First-principles data

crystal & space group & case & theory & result \\
\hline
Ni2Pd4CuAu & P4/mmm & - & DFT-r2SCAN & formation energy per atom 0.0 eV/atom \\
K$_{2}$ZrB$_{2}$O$_{6}$ & R$\bar{3}$m & B vacancy (VB) & DFT-HSE06 & (1+/2+) thermodynamic transition level above the valence band edge 0.52 eV; (1+/2+) thermodynamic transition level below the conduction band edge 4.78 eV; (1−/1+) thermodynamic transition level above the valence band edge 2.03 eV; (1−/1+) thermodynamic transition level below the conduction band edge 3.27 eV; (3−/1−) thermodynamic transition level above the valence band edge 2.56 eV; (3−/1−) thermodynamic transition level below the conduction band edge 2.74 eV \\
cubic LaAlO3 & Pm-3m & - & DFT-r2SCAN & electron Fröhlich coupling constant 2.12; electron-polaron binding energy E$_{b}$ 148 meV; m*$_{pol}$ (electron) 0.86 m₀; hole Fröhlich coupling constant 3.44; polaronic binding energy of a hole 244 meV; polaron effective mass m$_{p}$* (holes) 3.4 m₀ \\
MgCs$_{4}$Se$_{3}$ & P$\bar{1}$ & - & r2SCAN+rVV10 & formation energy per atom -1.4 eV/atom \\